Simulation summary

| crystal | symmetry | system | method | remark | result | experiment |
|---|---|---|---|---|---|---|
| As3 I4 P1 Te4 | P3m1, #156 | - | r²SCAN+D3(BJ) | - | formation energy -0.19 eV per atom | - |
| Cr1 Mo1 O6 U1 | P-31c, #163 | - | r²SCAN+U | - | electron density of states mass 21 m_e; effective density of conduction states at 300 K 2.5e+21 per cm³; distance to the next conduction band of its spin 0.00 eV; distance to the conduction bottom of the other spin 0.15 eV; hole mass 3.8 m_e; hole density of states mass 3.7 m_e | - |
| zinc(II) sulfide (ZnS) | P3m1, #156 | - | DFT-r2SCAN | - | electronic permittivity 5.42; ionic permittivity 3.08; refractive index 2.33; birefringence 0.006; reflectance below the gap 0.159; electronic polarisability 5.57 Å³ per formula unit | ZnS (phase not stated): refractive index = 2.35 (at 589 nm, 293 K); ZnS (wurtzite, P63mc): size of the birefringence = 0.004 (single crystal, at 1400 nm); ZnS (zincblende, F-43m): electronic permittivity = 5.35 |
| Cu6AgAu5 | Cmmm | - | DFT-r2SCAN | - | formation energy -0.03 eV per atom | - |
| ordered Cd0.2Zn0.8O | I-4m2, #119 | V(Zn), crystallographic site 4e, x/a = 0, y/b = 0, z/c = 0.2 | r²SCAN with HSE06 band edges | - | unpaired electrons (charge -1) 1; unpaired electrons (charge -2) 0.00 | - |
| Ga1 Hf1 Ni1 Ru1 | F-43m, #216 | - | DFT-r2SCAN | metallic, and in good metals electrons carry most of the heat | bulk over shear modulus 4.64; longitudinal sound speed 4.57 km/s; transverse sound speed 1.87 km/s; mean sound speed 2.12 km/s; Debye temperature 258 K; minimum lattice thermal conductivity 0.77 W/(m K) | - |
| jalpaite (Ag3CuS2) | - | - | DFT-r2SCAN | has imaginary modes; without LO-TO splitting | highest zone-center phonon frequency 376 cm⁻¹ | - |
| Ba8CoNb6O24 | P-3m1 | - | r²SCAN+U | - | nearest neighbours (Nb–O) 1.84 Å; nearest neighbours (Co–O) 2.14 Å; nearest neighbours (Ba–O) 2.72 Å | - |